First-principles data

## PdPt₆Ni₅ (Immm)
r2SCAN results
net moment: 0.58 μB/atom

## MnTiTe₂ (Pnnm)
r2SCAN+rVV10 results
density: 6.26 g/cm³
energy above competing phases: 33 meV/atom
cohesive energy: 4.01 eV/atom
states at Fermi level: 0.21 per eV per atom

## monoclinic indium digermanate, -3.6% (100) biaxial strain
r2SCAN results
energy relative to the unstrained cell: 21.40 meV/atom
mean in-plane stress, positive in tension: -7.143 GPa

## NdMoO₄Br (P1̄), Mg_Nd center, crystallographic site 2i, (x, y, z) = (0.14, 0.13, 0.73)
HSE06 results
remark: further charges may be stable; 4f levels left out
transition level above valence band (+1/0): 0.74 eV
transition level below conduction band (+1/0): 2.32 eV
transition level above valence band (0/-1): 0.89 eV
transition level below conduction band (0/-1): 2.17 eV

## Mg2IrAu (P4/mmm)
r2SCAN results
mean Bader basin volume (Mg): 5.1 Å³
mean Bader basin volume (Ir): 27.4 Å³
mean Bader basin volume (Au): 25.5 Å³

## CaIrAl₂ (Pnma)
r2SCAN results
interband ε2 (0.5 eV): 39
interband ε2 (0.75 eV): 27
interband ε2 (1 eV): 28
interband ε2 (1.25 eV): 28
interband ε2 (1.5 eV): 21
interband ε2 (2 eV): 17

## MnRh₃Zn₄ (P4/mmm)
r2SCAN results
log moment slope with log volume: 0.52
hydrostatic bulk modulus: 157 GPa

## kutnohorite CaMn(CO₃)₂
r2SCAN+U shifted to the HSE06 gap results
refractive index at long wavelengths: 1.69
electronic permittivity: 2.84
refractive index at 589 nm: 1.70
birefringence at long wavelengths: 0.184
birefringence at 589 nm: 0.194
Abbe number: 54
lab value: refractive index = 1.535 (kutnohorite, at 589 nm, along c), size of the birefringence = 0.19 (kutnahorite, at 589 nm)

## MgZn2S3 (Imm2), interstitial Zn
HSE06 results
remark: further charges may be stable
transition level above valence band (+2/0): 2.95 eV
transition level below conduction band (+2/0): 0.74 eV

## La2PtAuAl6 (P4mm)
r2SCAN results
shear modulus: 51.1 GPa
Young's modulus: 130 GPa
Poisson ratio: 0.27
density: 6.69 g/cm³
hydrostatic bulk modulus: 94.3 GPa
universal anisotropy index: 0.11

## Co₁₀TiAl (Imm2)
PBEsol results
energy of mixing from Co5Al and Co5Ti in the P-62m structure: 5.757 meV/atom
Poisson's ratio (Hill average): 0.316
longitudinal speed of sound in a polycrystal: 6.340 km/s
transverse speed of sound in a polycrystal: 3.288 km/s
elastic Debye temperature: 495.6 K

## Ag2BeSiO4 (Pca21)
r2SCAN results
density: 5.92 g/cm³

## BaSr₃Pt₈ (R3m)
r2SCAN results
states at Fermi level with spin-orbit coupling: 0.60 per eV per atom

## Re2C (P63/mmc)
r2SCAN results
unscreened plasma energy of free electrons: 6.20 eV
least unscreened plasma energy over polarisations: 5.10 eV
lowest plasmon: 11.46 eV
interband onset: 0.37 eV
sunlight absorbed by an opaque piece: 48 %
daylight through a 10 nm film: 23 %

## YCrMoO6 (P-31c)
r2SCAN+U results
Curie temperature: 16 K
mean field temperature: 24 K
Curie Weiss temperature: 24 K
magnon bandwidth: 6.2 meV
spin wave stiffness: 13 meV Å²
exchange stiffness: 0.14 pJ/m

## YAu₈In₂ (C2/m)
r2SCAN results
nearest neighbours (Au–Au): 2.76 Å
nearest neighbours (Au–In): 2.82 Å
nearest neighbours (Y–Au): 2.98 Å